Computed values

Calculations on Mg3CdF8 in Immm with PET-MAD-S 1.6 (machine-learned potential) yield a ΔH_mix relative to MgF2 (P42/mnm) and CdF2 (P42/mnm) of 22.38 meV per atom.